Computed values

Ac3Ru4Ge13 (space group Pm-3n); DFT-r2SCAN; unit cell volume 802.8 Å³; number of atoms in the cell 40; volume per atom 20.07 Å³